First-principles data

Compound & Space group & Method & Result \\
\hline
Cu$_3$AuAs & P4/nmm & r2SCAN+D4 & unit cell volume (10 atoms) 143.5 Å³ \\
TiNi$_{15}$Ge$_4$ & P4/mmm & r2SCAN & unit cell volume (20 atoms) 221.8 Å³; volume per atom 11.09 Å³ \\
BaPdSn$_2$ & R$\bar{3}$m & r2SCAN & unit cell volume (hexagonal axes) 345.1 Å³; number of formula units Z 3 \\
MoAlSi & I4mm & r2SCAN & unit cell volume 85.68 Å³; number of atoms in the cell 6; volume per atom 14.28 Å³ \\
Zr2TaAlB8 & P6/mmm & r2SCAN & unit cell volume 114.5 Å³; number of formula units Z 1 \\
Pb3C2Ge & Cmc21 & PBE & unit cell volume 566.3 Å³; number of formula units Z 4 \\
TiNbWN3 & Pm & MACE-MPA-0 (machine-learned potential) & unit cell volume 121.8 Å³; number of formula units Z 2 \\
Ge$_2$SnSe$_2$Te & Imm2 & PBEsol & unit cell volume 298.1 Å³; number of formula units Z 2 \\